First-principles data

Q: What does DFT (r2SCAN) give for a neutral Ga interstitial in La2PtZn3Ga4 (P-4m2) (30-atom cell)?
A: The max. displacement of host atoms is 1.199 Å.